DFT results

* Y3InS6 (R3): r²SCAN lowest optical-branch frequency at the BZ center (negative for an imaginary mode) 81.99 cm-1, mean clamped-ion dielectric constant 6.083, directionally averaged long-wavelength refractive index 2.466, double refraction (ne − no) -0.023
* Ga₆AlP₄As₃ (Imm2), neutral Ga-site vacancy (site 5 of 6), 28-atom supercell, elemental reference states: LDA (remark: doubtful: it includes the strain energy of another functional's geometry) defect formation enthalpy ΔHf 3.9 eV
* Mg3TeSe2 (Cc), interstitial Te, in the growth that favours it most: r2SCAN+rVV10 with HSE06 band edges midgap formation energy 2.28 eV
* SrAl (Pmmn): r²SCAN logarithmic derivative of the magnetic moment with respect to volume 1.26, bulk modulus B 32.4 GPa
* Ta₄WCr (P4/mmm): HSE06 density of states N(E) averaged over approximately EF ± 0.2 eV 0.838 states/eV per atom
* RbNaMoS4 (P21/m): r2SCAN+rVV10 abs(CQ) for Na 1.26 MHz, Na NQR frequency ν_NQR (highest line) 0.651 MHz, molybdenum electric field gradient (Vzz) 1.89 ×10²¹ V/m², quadrupole asymmetry parameter for molybdenum 0.61, abs(CQ) for Mo 1.01 MHz, Mo NQR frequency ν_NQR (highest line) 0.284 MHz
* BaPtAu3 (P63/mmc): r²SCAN interband imaginary permittivity ε″ at 3 eV 12, interband imaginary permittivity ε″ at 5 eV 6.4
* Ba2Cu2O3 (C2/m), holes: r2SCAN+SOC (remark: The holes are so heavy that they may hop rather than move in bands, which the calculation assumes) S (600 K, doping 1e+18 cm⁻³) 863 μV/K, S (600 K, doping 1e+19 cm⁻³) 665 μV/K, S (600 K, doping 1e+20 cm⁻³) 466 μV/K, S (600 K, doping 1e+21 cm⁻³) 268 μV/K
* Cu₄AgIn (Cmmm): r²SCAN density of states N(E) averaged over approximately EF ± 0.2 eV 0.301 states/eV per atom
* Pb₁₅Zr₁₆TeO₄₈ (Cm): HSE06 average volume per atom 14 A^3/atom
* amorphous GeTeSe (atomic ratio Ge:Te:Se = 8:20:72): r2SCAN+rVV10 (remark: a learned potential made the glass) average Ge Born effective charge Z* 2.49 e, average Se Born effective charge Z* -0.53 e, average Te Born effective charge Z* 0.92 e
* Ti5CuSb2 (I4/mcm), (110) surface, ending in Ti2Sb2 over 2 Ti and, on the other side, ending in 2 Ti over Sb: r²SCAN mean surface energy γ 1.54 J/m², mean direction-averaged surface stress (tensile positive) 1.3 N/m
* Pd₄InSe₈ (F4̄3m): r²SCAN average net Bader charge per Pd atom 0.32 e, average net Bader charge per In atom 1.04 e, average net Bader charge per Se atom -0.29 e
* tetragonal dysprosium niobate, vanadium incorporated on the Nb sublattice: HSE06 (remark: further charges may be stable; 4f levels left out) (+2/0) CTL above the VBM 0.80 eV, (+2/0) CTL below the CBM 4.65 eV, (0/-1) CTL above the VBM 3.37 eV, (0/-1) CTL below the CBM 2.08 eV, (-1/-2) CTL above the VBM 3.77 eV, (-1/-2) CTL below the CBM 1.69 eV
* Co2O(PO4) (C2/c): r2SCAN+U TN 297 K, molecular-field ordering temperature 645 K, Weiss temperature θW -456 K, magnon bandwidth 104 meV, maximum magnon velocity 27 km/s, minimum spin-wave velocity 9.6 km/s
* PbHgI2 (R3m): r2SCAN+rVV10 in-plane electron effective mass m*ab 0.27 m_0, electron effective mass along the c axis 0.60 m_0
* Hf₂NbIr (P4/mmm): r²SCAN average volume per atom 19 A^3/atom
* Ni₃Si(100)/Te(101̄0): r2SCAN+rVV10 (remark: this method failed a lab check: work of separation) ideal work of separation 3.25 J/m²
* Sr₃CeTh₂As₆ (C2/m): r2SCAN+rVV10 average QTAIM atomic volume of Sr 19.9 Å³, average QTAIM atomic volume of Ce 20.8 Å³, average QTAIM atomic volume of Th 23.3 Å³, average QTAIM atomic volume of As 36.8 Å³
* kyawthuite (bismuth antimonate), Bi self-interstitial: r2SCAN with HSE06 band edges (remark: further charges may be stable) (+5/+3) CTL below the CBM 3.86 eV, (+3/+2) CTL above the VBM 3.21 eV, (+3/+2) CTL below the CBM 1.08 eV, (+2/+1) CTL above the VBM 3.25 eV, (+2/+1) CTL below the CBM 1.04 eV
* Ba3SrCa3 (P6/mmm): r²SCAN logarithmic derivative of the magnetic moment with respect to volume 0.04, bulk modulus B 12.0 GPa
* ordered MgSe₀.₅S₀.₅ (R3̄m), (101̄4) surface plane: r²SCAN surface semi-local DFT ionization potential (IP) 5.24 eV, surface semilocal EA 2.58 eV
* CrCuAu₆ (P4/mmm): r²SCAN DOS(EF) 0.28 per eV per atom
* Ti₅Ni₄P₄ (I4/m): r²SCAN interband imaginary permittivity ε″ at 3 eV 14, interband imaginary permittivity ε″ at 5 eV 9.9